Simulation summary

crystal	symmetry	theory	atomic volume [Å³/atom]
tetragonal NaHTe	No. 129	HSE06+D3	26.6
tetragonal LaCuGa$_{6}$	No. 123	DFT-r2SCAN	18.5
orthorhombic Cu$_{3}$InO$_{3}$	No. 52	r²SCAN+rVV10	12.4
BeMg3S4	I-42m	DFT-r2SCAN	20.4